First-principles data

DFT (r2SCAN) gives CaBrO₄Cl in C2, #5 a magnetization M of 0.00 Bohr magnetons per atom. DFT (r2SCAN) gives o-MAX AlMo₂TiC₂ a magnetization M of 0.00 Bohr magnetons per atom. r2SCAN+rVV10 gives Ir2Ga2Ge in Pbcn a magnetization M of 0.00 Bohr magnetons per atom. DFT (r2SCAN) gives Hg₃S₂F₂ in I2₁3, #199 a magnetization M of 0.00 Bohr magnetons per atom. DFT (r2SCAN) gives SnTi₇Cd₅O₂₀ in P1, #1 a magnetization M of 0.00 Bohr magnetons per atom. r2SCAN+rVV10 gives CdSiAs2 in C222 a magnetization M of 0.00 Bohr magnetons per atom. DFT (r2SCAN) predicts that Co4BeGaSi2 in P4/mmm has a magnetization M of 0.00 Bohr magnetons per atom. DFT (r2SCAN) gives InAlO3 in Pnma a magnetization M of 0.00 Bohr magnetons per atom. PBE+U predicts that MnAgRbO₃ in Pna2₁, #33 has a magnetization M of 0.50 Bohr magnetons per atom. hybrid DFT (HSE06) gives cubic SnSrO₃ in Pm3̄m, #221 a magnetization M of 0.00 Bohr magnetons per atom. DFT (r2SCAN) gives AcGe in Cmcm, #63 a magnetization M of 0.24 Bohr magnetons per atom. DFT (r2SCAN) gives Cu3Fe2Te2O12 in P1 a magnetization M of 0.00 Bohr magnetons per atom.